DFT results

Task: estimate the r2SCAN+rVV10 result for BaRu<sub>2</sub>Sb<sub>2</sub> (No. 139).
Answer: hull distance 58 meV atom⁻¹, cohesive energy E<sub>c</sub> 4.76 eV/atom, electronic DOS g(E<sub>F</sub>) 0.32 per eV per atom, band-structure Sommerfeld coefficient γ<sub>band</sub> 3.75 mJ/(mol K²), crystallographic density D<sub>x</sub> 8.04 g/cm³ and formation energy E<sub>f</sub> calculated with spin–orbit coupling (SOC) -0.520 eV/atom

Task: estimate the r2SCAN meta-GGA result for GdTc<sub>2</sub>P<sub>2</sub> (No. 139).
Answer: hull distance 22 meV atom⁻¹, cohesive energy E<sub>c</sub> 5.64 eV/atom, electronic DOS g(E<sub>F</sub>) 0.55 per eV per atom, band-structure Sommerfeld coefficient γ<sub>band</sub> 6.55 mJ/(mol K²) and crystallographic density D<sub>x</sub> 8.41 g/cm³

Task: estimate the r2SCAN meta-GGA result for Rh<sub>2</sub>PdGa<sub>2</sub> (No. 127).
Answer: hull distance 78 meV atom⁻¹, cohesive energy E<sub>c</sub> 4.68 eV/atom, electronic DOS g(E<sub>F</sub>) 0.39 per eV per atom, band-structure Sommerfeld coefficient γ<sub>band</sub> 4.55 mJ/(mol K²) and crystallographic density D<sub>x</sub> 10.47 g/cm³

Task: estimate the r2SCAN meta-GGA result for MgTaN2 (I41/amd).
Answer: hull distance 72 meV atom⁻¹, cohesive energy E<sub>c</sub> 6.10 eV/atom, electronic DOS g(E<sub>F</sub>) 0.20 per eV per atom, band-structure Sommerfeld coefficient γ<sub>band</sub> 1.92 mJ/(mol K²), crystallographic density D<sub>x</sub> 9.53 g/cm³ and formation energy E<sub>f</sub> calculated with spin–orbit coupling (SOC) -1.287 eV/atom

Q: What does r2SCAN meta-GGA give for HfZrBiP (P-6m2)?
A: The hull distance is 0.0 meV atom⁻¹, the cohesive energy E<sub>c</sub> is 5.45 eV/atom, the electronic DOS g(E<sub>F</sub>) is 0.25 per eV per atom, the band-structure Sommerfeld coefficient γ<sub>band</sub> is 2.32 mJ/(mol K²), the crystallographic density D<sub>x</sub> is 9.78 g/cm³ and the formation energy E<sub>f</sub> calculated with spin–orbit coupling (SOC) is -1.010 eV/atom.

Task: estimate the r2SCAN meta-GGA result for SrGaGe (No. 187).
Answer: hull distance 20 meV atom⁻¹, cohesive energy E<sub>c</sub> 3.45 eV/atom, electronic DOS g(E<sub>F</sub>) 0.34 per eV per atom, band-structure Sommerfeld coefficient γ<sub>band</sub> 2.43 mJ/(mol K²) and crystallographic density D<sub>x</sub> 5.14 g/cm³

Q: What does r2SCAN meta-GGA give for La3RhGa (C2/m)?
A: The hull distance is 78 meV atom⁻¹, the cohesive energy E<sub>c</sub> is 4.58 eV/atom, the electronic DOS g(E<sub>F</sub>) is 0.76 per eV per atom, the band-structure Sommerfeld coefficient γ<sub>band</sub> is 8.95 mJ/(mol K²) and the crystallographic density D<sub>x</sub> is 6.75 g/cm³.

Q: What does r2SCAN meta-GGA give for Co<sub>5</sub>RuGa<sub>6</sub> (No. 65)?
A: The hull distance is 24 meV atom⁻¹, the cohesive energy E<sub>c</sub> is 4.13 eV/atom, the electronic DOS g(E<sub>F</sub>) is 0.21 per eV per atom, the band-structure Sommerfeld coefficient γ<sub>band</sub> is 5.9 mJ/(mol K²) and the crystallographic density D<sub>x</sub> is 9.43 g/cm³.